La4AuO4I3 in No. 38 by r2SCAN, averaged at 300 K → mean hole mass 3.62 mₑ
KFeWO5 in No. 150 by r2SCAN+U → net moment 0.00 μB/atom
hexagonal diamond elemental silicon, +0.5% uniaxial strain along [11-20] by r2SCAN → mean transverse strain -0.089 %
Y2N in R-3m by r2SCAN → density 5.02 g/cm³, energy above competing phases 78 meV/atom, cohesive energy 5.57 eV/atom, states at Fermi level 0.34 per eV per atom
HfZrCu in P4/nmm by r2SCAN → volume 18.9 Å³/atom
AlOCl in Pmmn by r2SCAN+rVV10 → density 2.95 g/cm³, energy above competing phases 5 meV/atom, cohesive energy 5.33 eV/atom; vs measured: density 2.6 g/cm³ (powder, X-ray density, X-ray diffraction)
CsCdP7 in No. 150 by r2SCAN → net moment 0.00 μB/atom
lutetium orthoaluminate in No. 155 by r2SCAN → volume 11.0 Å³/atom